First-principles data

Task: estimate the r2SCAN result for AsHMg<sub>2</sub> (R-3m).
Answer: conventional cell volume (hexagonal axes, 12 atoms) 187.4 Å³

Task: estimate the LDA result for FO<sub>7</sub>SbTa<sub>2</sub> (Cmmm).
Answer: unit cell volume (22 atoms) 260.8 Å³

Task: estimate the B3LYP result for pyrophanite (MnTiO3) (R-3).
Answer: unit cell volume (hexagonal axes) 332.7 Å³, number of atoms in the cell 30 and volume per atom 11.09 Å³

Task: estimate the HSE06 result for phenacite-type germanium(IV) nitride.
Answer: unit-cell volume 171.5 Å³ and number of formula units Z 2

Task: estimate the PBEsol result for lead orthostannate (I4/mmm).
Answer: unit cell volume (Z = 2) 211.1 Å³

Q: What does PET-MAD-S 1.6 (machine-learned potential) give for TaPt2 (Immm)?
A: The volume of the unit cell (6 atoms) is 94.93 Å³.

Task: estimate the r2SCAN result for GaGeNdZn<sub>2</sub> (I4mm).
Answer: volume of the conventional unit cell 188.8 Å³ and number of formula units Z 2

Q: What does r2SCAN give for RuTa<sub>2</sub>W (Fm-3m)?
A: The conventional cell volume is 259.6 Å³ and the number of formula units Z is 4.